## rubidium sodium lithium phosphide RbNaLiP (R3m, No. 160)
HSE06 hybrid DFT results
conventional cell volume (hexagonal axes): 341.7 Å³
number of atoms in the cell: 12

## scandium aluminum oxide ScAl3O6 (R3, No. 146)
HSE06 hybrid DFT results
cell volume (hexagonal axes): 275.4 Å³
number of formula units Z: 3
volume per atom: 9.180 Å³

## ZnCdHg2Te4 (P-42m)
r2SCAN meta-GGA results
cell volume: 268.7 Å³
number of formula units Z: 1
volume per atom: 33.59 Å³

## Co-In-Sn compound CoInSn2 (Cm, No. 8)
r2SCAN meta-GGA results
volume of the conventional unit cell: 342.1 Å³
number of formula units Z: 4
volume per atom: 21.38 Å³

## Mn6ZnGeN2 (P4/mmm)
r2SCAN meta-GGA results
unit-cell volume (10 atoms): 125.9 Å³

## Pb2SeTe (Pmm2)
PET-OMat-S (machine-learned potential) results
unit cell volume: 133.0 Å³
number of formula units Z: 1

## K16SnSi7Se8S16 (Cm, No. 8)
r2SCAN+rVV10 results
cell volume: 2718 Å³
number of formula units Z: 2
volume per atom: 28.31 Å³

## Hf-Zr-Mo-Al compound HfZr2MoAl3 (P-6m2, No. 187)
r2SCAN meta-GGA results
unit cell volume: 126.8 Å³
number of atoms in the cell: 7

## TaTiSiGe (Pm, No. 6)
DFT-LDA results
volume of the conventional unit cell (8 atoms): 119.9 Å³

## magnesium rhodium hydride Mg2RhH2 (I4/mmm, No. 139)
r2SCAN meta-GGA results
unit cell volume: 110.5 Å³
number of formula units Z: 2

## rock salt titanium carbide (Fm-3m, No. 225)
PW91 results
volume of the unit cell: 81.45 Å³
number of atoms in the cell: 8

## Zn2As2O7 (zinc pyroarsenate) (C2/m, No. 12)
DFT (PBE) results
unit-cell volume: 274.8 Å³
number of formula units Z: 2
volume per atom: 12.49 Å³